First-principles data

MgCd₅P₂Cl₆ (P3̄m1) / r2SCAN+rVV10 / modulus of rigidity (G): 14 GPa / elastic modulus (E): 39 GPa
K₃TaS₄ (Pnma) / r2SCAN and r2SCAN+rVV10 / max. polar LO freq.: 455 1/cm
InAl₄SbAs₄ (R3m) / PET-OMAD-S (machine-learned potential) / minimum optical phonon frequency ω_min at the Γ point (imaginary modes negative): 36.05 1/cm
YAu4Al8Si (I4/mmm) / DFT-r2SCAN / yttrium electric field gradient (Vzz): 5.22 ×10²¹ V/m² / EFG asymmetry parameter η at the Y site: 0.00 / silicon electric field gradient (Vzz): -1.29 ×10²¹ V/m² / EFG asymmetry parameter η at the Si site: 0.00
MnCmGe₂O₇ (Cmme) / r2SCAN+U shifted to the HSE06 gap / direct optical absorption onset E_onset at 1 μm⁻¹: 3.44 eV / calculated onset–gap separation (E_onset − E_gap): 0.15 eV / direct optical absorption onset E_onset at 10 μm⁻¹: 3.74 eV / direct optical absorption coefficient α at λ = 589 nm: 0.00 per μm / maximum theoretical PV efficiency for a 0.5-micrometer-thick absorber (direct absorption only): 1.4 %
Ni₈Pt₂Si (C2/m) / DFT-r2SCAN / on-site magnetic moment m_Pt: 0.25 μ_B
a-(In₂O₃)₀.₆₇(Al₂O₃)₀.₃₃ / r2SCAN+rVV10 (remark: a learned potential made the glass) / mass density: 5.80 g cm⁻³
Ti3Ni (P63/mmc) / DFT (LDA) (remark: doubtful: it includes the strain energy of another functional's geometry) / formation energy: -0.09 eV/atom
Ba2MnZn2As2O2 (I4/mmm), +1% biaxial strain in the (001) plane, other dimensions held / DFT-r2SCAN / minimum optical phonon frequency ω_min at the Γ point (imaginary modes negative): 57.99 1/cm
Cu₂InAlSeS₃ (P1), (010) facet, Se-terminated, with In beneath, from the bulk band edges / DFT-r2SCAN / surface electron affinity: 4.23 eV
ScInN₂ (I4₁/amd) / DFT-PBEsol / minimum optical phonon frequency ω_min at the Γ point (imaginary modes negative): 140.6 1/cm / average electronic part of the relative permittivity: 9.540 / Tr(κL)/3 at 300 K: 12.15 W m-1 K-1 / 300 K lattice thermal conductivity (LTC) transverse to the c axis: 12.52 W m-1 K-1 / κL along the c axis at 300 K: 11.40 W m-1 K-1 / lattice thermal conductivity (κxx + κyy + κzz)/3 at 300 K with one isotope per element: 12.16 W m-1 K-1
TbNiSb₂ (P4/nmm) / DFT-r2SCAN / width of the photon-energy range with hyperbolic dispersion: 0.00 eV / average imaginary part of the interband relative permittivity (800–2500 nm): 38